Simulation summary

* ThICl3 [I212121], start: HSE06: derived from G₀W₀@HSE06 Eg(G0W0) − Eg(HSE06) 1.54 eV